When hexagonal Mn2Co3Si [P6_3/mmc] is calculated with DFT (PBEsol), the total magnetic moment is 9.14 μB/formula unit.

When rhombohedral Mg2CdF6 [R-3] is calculated with r2SCAN+rVV10, the net moment per formula unit is 0.00 μB.